Computed values

According to PBEsol, Ti6Si2B (P-62m, hexagonal) has a phonon-limited resistivity at 300 K of 29.3 μΩ cm.

At the r²SCAN level, CdBe2F6 (C2/c, monoclinic) shows an energy above hull of 33 meV/atom, a cohesive energy of 4.68 eV/atom and a density of 3.59 g/cm³.

According to r2SCAN + SOC, MoNiP2 (P6_3/mmc, hexagonal) (remark: The undoped crystal's own electrons and holes change the coefficient by 10 μV/K or more up to 10²¹ per cm³ at 300 K, up to 10²¹ at 600 K and up to 10²¹ at 900 K, and the second set's often at heavier doping and lower temperature too. Those values, of which some even have their sign reversed, hang on the overlap, and on giving electrons and holes the same relaxation time. r2SCAN can close a real gap. HSE06 gives these bands no gap) has a undoped Seebeck coefficient with scattering by density of states (600 K) of 13 μV/K and a undoped Seebeck coefficient with scattering by density of states (900 K) of 15 μV/K.

According to HSE06, half-Heusler HfPdSn has a theoretical band gap of 0.57 eV.